Calculated properties

* AgCu3Pb2S4Se2 (P1, #1), at the lattice parameters of Cu3AgSn2S4Se2: PBEsol+DMFT Sommerfeld coefficient 17.63 mJ/(mol K²)